| Compound | Symmetry | Functional | Remark | Result |
|---|---|---|---|---|
| Hf<sub>3</sub>O<sub>5</sub> | P6<sub>3</sub>/mmc, no. 194 | DFT (r2SCAN) | - | net magnetic moment 0.00 μB per formula unit |
| AgCu<sub>2</sub>FeF<sub>7</sub> | C2/c, no. 15 | DFT (r2SCAN) | - | net moment per formula unit 0.00 μB |
| LiTmHfSe<sub>4</sub> | P4<sub>1</sub>22, no. 91 | r2SCAN+rVV10 | 4f moments left out | magnetic moment per formula unit 0.00 μB |
| U<sub>2</sub>RuPt<sub>3</sub>Si<sub>4</sub> | P-4m2, no. 115 | DFT (r2SCAN) | - | net moment 0.00 μB per formula unit |
| Ac<sub>4</sub>O<sub>5</sub>Te | P-3m1, no. 164 | hybrid DFT (HSE06) | - | magnetic moment 0.00 μB per formula unit |
| Tm<sub>2</sub>Te<sub>4</sub>O<sub>11</sub> | C2/c, no. 15 | r2SCAN+rVV10 | 4f moments left out | magnetic moment 0.00 μB per formula unit |
| HfTiFe<sub>2</sub>H<sub>2</sub> | Amm2, no. 38 | DFT (PBE) | - | net moment 0.43 μB/formula unit |
| YVSe<sub>2</sub>Te<sub>2</sub> | P-6m2, no. 187 | PBE+D3(BJ) | - | net magnetic moment 0.00 μB per formula unit |
| CoNiCu2 | Pmm2 | DFT (PBE) | another spin order may be lower | total spin moment per formula unit 1.94 μB |
| Dy<sub>7</sub>O<sub>9</sub>F<sub>3</sub> | R3, no. 146 | DFT (r2SCAN) | 4f moments left out | net moment per formula unit 0.00 μB |
| LiH<sub>2</sub>PO<sub>4</sub> | Fdd2, no. 43 | DFT (PBEsol) | - | net moment per formula unit 0.00 μB |
| AuIn<sub>2</sub>GaO<sub>5</sub> | P-6m2, no. 187 | DFT (r2SCAN) | - | net moment 0.00 μB/formula unit |
| Cs2RbAl2AsSe3 | Pmn21 | r2SCAN+rVV10 | - | total spin moment 0.00 μB per formula unit |
| ScBr | R-3m, no. 166 | DFT (r2SCAN) | the magnetic order is undecided | total spin moment 0.85 μB/formula unit |
| TiCoNi | P-3m1, no. 164 | DFT (r2SCAN) | - | total spin moment per formula unit 1.15 μB |
| Co<sub>5</sub>Ni<sub>4</sub>Ag<sub>3</sub> | Cm, no. 8 | DFT (r2SCAN) | doubtful: it relaxed to a cell whose proportions differ from the given one's by over 8%; another spin order may be lower | total magnetic moment 12.41 μB/formula unit |
| tetragonal MgH<sub>2</sub> | - | hybrid DFT (HSE06) | - | magnetic moment 0.00 μB/formula unit |
| MgPd<sub>3</sub>S<sub>6</sub> | C2/m, no. 12 | rev-vdW-DF2 | - | magnetic moment 0.00 μB/formula unit |
| K<sub>3</sub>Cr<sub>2</sub>V<sub>2</sub>F<sub>13</sub> | I4/mmm, no. 139 | DFT (r2SCAN) | the magnetic order is undecided | net moment 0.00 μB/formula unit |
| MnFeAl<sub>4</sub> | P4/mmm, no. 123 | SOGGA | other calculations of this phase find no net moment | magnetic moment per formula unit 0.96 μB |
| BaSr<sub>3</sub>Ti<sub>4</sub>O<sub>12</sub> | I4mm, no. 107 | DFT (r2SCAN) | - | total magnetic moment 0.00 μB/formula unit |
| SrNiCr<sub>3</sub>O<sub>8</sub> | R-3m, no. 166 | DFT (r2SCAN) | another spin order may be lower | total spin moment 8.00 μB/formula unit |
| Zr<sub>3</sub>BeP<sub>2</sub> | Pnma, no. 62 | r2SCAN+rVV10 | - | total spin moment 0.00 μB per formula unit |
| WRuCoAl9 | R3 | DFT-LDA | another spin order may be lower | total magnetic moment per formula unit 1.10 μB |